Calculated properties

r2SCAN gives BaMoO4 (space group P21/m) an electron mass (along b) of 4.2 m_e, an electron mass (at 27° from the normal to the bc plane) of 10 m_e and an electron mass (at 3° from [10−1]) of 14 m_e.
r²SCAN+rVV10 predicts that CeHICl (space group P6<sub>3</sub>mc) has an electron density of states mass of 24 m_e, an effective density of conduction states at 300 K of 3e+21 per cm³, a distance to the next conduction band of its spin of 0.00 eV, a distance to the conduction bottom of the other spin of 0.78 eV, a hole density of states mass of 24 m_e and an effective density of valence states at 300 K of 2.9e+21 per cm³.
r2SCAN predicts that Lu<sub>3</sub>Si<sub>5</sub>/InGaP<sub>2</sub> (001) has an interface energy of 0.01 J/m².
r²SCAN+rVV10 predicts that the (20-3) surface of Y5S7 (space group C2/m) has a surface energy of 0.93 J/m2.
r²SCAN+U gives Li<sub>2</sub>NpO<sub>4</sub> (space group Pnma) a mean Bader charge (Li) of 0.90 e, a mean Bader charge (Np) of 2.85 e and a mean Bader charge (O) of -1.16 e.
r²SCAN+rVV10 with HSE06 band edges gives an O atom occupying a Se lattice site (O<sub>Se</sub>) in TeSe<sub>5</sub> (space group C2) (site 4c at 0.11 0.62 0.82, in the growth that favours it most) a formation energy with Fermi level at valence band top (charge 0) of 1.30 eV, a formation energy with Fermi level at valence band top (charge -1) of 2.31 eV and a formation energy with Fermi level at valence band top (charge -2) of 2.95 eV.
r2SCAN gives V<sub>2</sub>CuS<sub>4</sub> (space group Imm2) (at 5 GPa) a longest distance from S to its first shell of neighbours of 2.348 Å and a change in volume of -6.159 %.
r²SCAN, against HSE06's band edges predicts that a P atom occupying a S lattice site (P<sub>S</sub>) in ordered Mg<sub>0.5</sub>Zn<sub>0.5</sub>S (space group Pna2<sub>1</sub>) has a defect's donor level, below the conduction-band bottom of 3.15 eV, a dopant acceptor level above the valence-band top of 1.53 eV and a defect's deepest level, from the nearer band edge of 1.53 eV.